Computed values

According to r²SCAN, Be7Ni11P2 in C2/m has a formation energy from the elements of -0.39 eV/atom.
According to PBE, CrAlBe2O5 in Cc has a formation energy from the elements of -2.48 eV/atom.
According to MACE-MPA-0 (machine-learned potential), D022 Al3Ti in I4/mmm (uniaxial strain ∥ [110]: +1%) has an average volume per atom of 15.7 Å³ per atom.
At the HSE06 level, CdF2 in Pnma shows a total magnetic moment per atom of 0.00 μB/atom.